[DFT (r2SCAN)] Rh2IrAl8 (Cm): formation energy = -0.66 eV/atom